We ran r²SCAN on the (10-11) surface of ZrFe3Si2 (P6/mmm, #191) and found that its surface energy γ is 2.33 J m-2.
We ran r²SCAN on the (111) surface of AuInSe2 (P42/m) and found that its surface energy γ is 0.29 J m-2.
When the (11-21) surface of NaLiBi (P-62m, #189) is calculated with r2SCAN+rVV10, the surface energy γ is 0.47 J m-2.
When the (116) surface of Ac2MoO6 (I4_1/acd, #142) is calculated with r²SCAN, the surface energy γ is 0.57 J m-2.
When the (103) surface of YCo2Si2 (I4/mmm) (no spin) is calculated with PBEsol, the surface energy γ is 2.03 J m-2.
When the (01-18) surface of NiSi3 (R-3m, #166) (nonmagnetic calculation) is calculated with r²SCAN, the surface energy γ is 1.30 J m-2.
When the (101) surface of epsilon-dititanium nitride (P4_2/mnm, #136) is calculated with PBEsol, the surface energy γ is 2.83 J m-2.
We ran r²SCAN on the (10-10) surface of 2H-YCuO2 (P63/mmc) and found that its surface energy γ is 0.87 J m-2.
When the (10-17) surface of magnesium hafnate (R-3, #148) is calculated with r²SCAN, the surface energy γ is 1.15 J m-2.
We ran r²SCAN on the (111) surface of Cu5Au4Al (P4/m, #83) and found that its surface energy γ is 1.33 J m-2.
When the (001) surface of Rh5NiIn6 (P2/m, #10) (thickness t = 6.8 Å) is calculated with PBEsol, the surface energy γ is 1.25 J m-2.
We ran r²SCAN on the (010) surface of PbCu2Se2S (Cmc2_1, #36) and found that its surface energy γ is 0.22 J m-2.
When the (101) surface of WTc3 (P42/mmc) is calculated with r²SCAN, the surface energy γ is 3.04 J m-2.
When the (101) surface of orthorhombic PdSn (Sn-terminated, with Pd2Sn beneath) is calculated with r²SCAN, the surface energy γ is 1.05 J m-2.
When the (10-10) surface of Sr3WN3 (P6_3/m, #176) is calculated with r²SCAN, the surface energy γ is 0.74 J m-2.
We ran r2SCAN+rVV10 on the (111) surface of germanium diselenide (Fdd2, #43) and found that its surface energy γ is 0.24 J m-2.
We ran PBEsol on the (010) surface of Rb2Li2PbO4 (C2/m, #12) (thickness t = 6.9 Å) and found that its surface energy γ is 0.86 J m-2.
When the (001) surface of Si2BP (I-42d, #122) is calculated with r²SCAN (remark: may be polar), the surface energy γ is 1.74 J m-2.
We ran optB88-vdW on the (101) surface of yttrium tetraboride (P4/mbm, #127) (thickness t = 6.9 Å) (remark: doubtful: it includes the strain energy of another functional's geometry) and found that its surface energy γ is 2.59 J m-2.
When the (110) surface of tetragonal spinel manganese orthotitanate is calculated with r2SCAN+U, the surface energy γ is 1.03 J m-2.
When the (100) surface of Sr2GdO4 (Pbam, #55) (thickness t = 15.3 Å) is calculated with r²SCAN, the surface energy γ is 1.30 J m-2.
When the (120) surface of MgAl2Te4 (Pmm2, #25) is calculated with r2SCAN+rVV10, the surface energy γ is 0.41 J m-2.
We ran r²SCAN on the (11-20) surface of ThMn2Co3 (P6/mmm, #191) and found that its surface energy γ is 1.79 J m-2.
When the (11-20) surface of Ti4AuGaC2 (P-6m2, #187) (thickness t = 6.1 Å) is calculated with HSE06 (remark: doubtful: it includes the strain energy of another functional's geometry), the surface energy γ is 2.34 J m-2.